Task: estimate the PET-MAD-S 1.6 (machine-learned potential) result for altaite (PbTe).
Answer: conventional cell volume (8 atoms) 281.0 Å³ and volume per atom 35.12 Å³

Task: estimate the r²SCAN result for Hg2Mg5Rh4 [R-3m].
Answer: conventional cell volume (hexagonal axes, 66 atoms) 1053 Å³ and volume per atom 15.96 Å³

Q: What does PET-OMat-S (machine-learned potential) give for ordered BaNi2In1.5Ga0.5 [P-4m2]?
A: The conventional cell volume (10 atoms) is 222.2 Å³ and the volume per atom is 22.22 Å³.

Q: What does r2SCAN+rVV10 give for CoKS2 [R-3m]?
A: The conventional cell volume (hexagonal axes, 12 atoms) is 216.6 Å³ and the volume per atom is 18.05 Å³.

Q: What does GGA-PBEsol give for CaGdMg6 [P-6m2]?
A: The conventional cell volume is 203.8 Å³ and the number of atoms in the cell is 8.

Task: estimate the r²SCAN result for As2CuFeNa2 [Ibam].
Answer: conventional cell volume 450.7 Å³, number of atoms in the cell 24 and volume per atom 18.78 Å³

Q: What does HSE give for Al4N3Sb [Pmm2]?
A: The conventional cell volume (8 atoms) is 106.8 Å³.

Task: estimate the GGA-PBEsol result for L10 NiPt.
Answer: conventional cell volume 25.64 Å³ and number of formula units Z 1

Task: estimate the r²SCAN result for MgPt6Ti [P4/mmm].
Answer: conventional cell volume 120.5 Å³, number of atoms in the cell 8 and volume per atom 15.06 Å³

Q: What does r2SCAN+D3(BJ) give for K4S3Se3 [P1]?
A: The conventional cell volume is 284.8 Å³ and the number of formula units Z is 1.

Task: estimate the rVV10 result for CaCl2 [Fm-3m].
Answer: conventional cell volume (12 atoms) 300.0 Å³ and volume per atom 25.00 Å³

Q: What does PET-OMat-S+D3(BJ) (machine-learned potential) give for Rb5PH2 [P4/mmm]?
A: The conventional cell volume is 297.6 Å³ and the number of atoms in the cell is 8.

Task: estimate the r2SCAN+D3(BJ) result for HfSSe3Sn [Pm].
Answer: conventional cell volume (Z = 1) 152.1 Å³

Task: estimate the r2SCAN+rVV10 result for MgCu2-type Fe2Y.
Answer: conventional cell volume (Z = 8) 393.4 Å³ and volume per atom 16.39 Å³

Task: estimate the r²SCAN result for B2CaCo3 [P6/mmm].
Answer: conventional cell volume (6 atoms) 63.30 Å³ and volume per atom 10.55 Å³

Q: What does GGA-PBE give for NbO5Ta [C2/m]?
A: The conventional cell volume is 394.8 Å³ and the number of formula units Z is 4.